Simulation summary

DFT-r2SCAN predicts that Mg₂Si in Fm-3m has a hole Fröhlich polaron binding energy of 15 meV and a binding energy E_b of the Frohlich electron polaron of 11 meV.
DFT-r2SCAN predicts that ScGa7N8 in Cm has a hole Fröhlich polaron binding energy of 119 meV and a binding energy E_b of the Frohlich electron polaron of 41 meV.
DFT-r2SCAN predicts that ordered Mg₀.₂₅Zn₀.₇₅O in Pmn2₁ has a hole Fröhlich polaron binding energy of 220 meV and a binding energy E_b of the Frohlich electron polaron of 70 meV.